DFT results

MnZrP in Pnma, neutral vacant P site, P-rich growth conditions; r2SCAN; unrelaxed formation energy E_f 4.70 eV; change in total magnetic moment 1.4 μB
Sc2Sr3O6 in I4/mmm, neutral vacant Sr site, 4e (0, 0, 0.18), Sr-rich environment; r2SCAN; unrelaxed formation energy E_f 9.54 eV
Ba7Ir12B12 in R-3m, neutral Ba vacancy, site 3a at 0 0 0, Ba-rich; r2SCAN; unrelaxed formation energy E_f 2.46 eV
Sr5Bi3 in P63/mcm, neutral Sr vacancy, site 4d at 1/3 2/3 0, Sr-rich; r2SCAN+rVV10; unrelaxed formation energy E_f 2.61 eV; change in total magnetic moment -1.8 μB